First-principles data

| crystal | symmetry | case | expt. | functional | remark | E_form [eV/atom] |
|---|---|---|---|---|---|---|
| Li₄Sr₃Ge₂N₆ | C2/m | - | - | DFT (r2SCAN) | - | -0.73 |
| ZnAlSbTe | Pca2₁ | - | - | DFT (r2SCAN) | - | -0.40 |
| Ti₅Mo₄Al | P4/mmm | - | - | BLYP | doubtful: it includes the strain energy of another functional's geometry | -0.16 |
| Na₂Ga₂SSe₃ | C2 | - | - | r2SCAN+D3(BJ) | doubtful: it includes the strain energy of another functional's geometry | -1.06 |
| iridium(IV) selenide | Pnma | - | - | rVV10 | - | -0.29 |
| Sr4NpN5 | I4 | - | - | DFT (r2SCAN) | - | -1.09 |
| YPt₂Sn | Fm-3m | - | - | DFT (r2SCAN) | - | -0.93 |
| YAlCO | P6₃mc | - | - | MACE-MPA-0+D3(BJ) (machine-learned potential) | - | -1.77 |
| Pb₀.₇₅₆Sr₀.₂₄₄Se | Fm-3m | random-alloy phase | - | r2SCAN+rVV10 | - | -1.08 |
| Co5NiGa6 | Cmmm | - | - | SOGGA | doubtful: it includes the strain energy of another functional's geometry | -0.39 |
| Zr₄MoNi | F-43m | - | - | DFT (r2SCAN) | - | -0.19 |
| Li₂UTe₃ | C2/m | - | - | r2SCAN+rVV10 | - | -1.07 |
| Rb₃Li₂YF₉ | P-3m1 | - | - | DFT (r2SCAN) | - | -3.19 |
| rocksalt lithium chloride | Fm-3m | - | formation enthalpy -408 kJ/mol, or -2.11 eV/atom (cubic) | PET-MAD (a learned potential that was trained on r2SCAN), at its own relaxed structure and not DFT's | - | -2.08 |
| barium metaantimonate | Pbam | - | - | DFT-PBEsol | - | -1.86 |
| Ta₂FePt₆ | C2/m | - | - | DFT (r2SCAN) | - | -0.59 |